Ag2GeTe2Se (Cmc21), temperature: 600, bands: hse06, carriers: holes, doping: 19 by strained cells' stresses (r²SCAN+rVV10) -> longitudinal elastic constant cl (input to AMSET) 65 GPa
Te8Se (C2), temperature: 300, bands: hse06, carriers: holes, doping: 19 by strained cells' stresses (r²SCAN) -> longitudinal elastic constant cl (input to AMSET) 29 GPa
monoclinic Ga2S3, temperature: 300, bands: hse06, carriers: electrons, doping: 19 by strained cells' stresses (r²SCAN) -> longitudinal elastic constant cl (input to AMSET) 73 GPa
stishovite (SiO2), temperature: 300, bands: hse06, carriers: electrons, doping: 19 by strained cells' stresses (r²SCAN) -> longitudinal elastic constant cl (input to AMSET) 612 GPa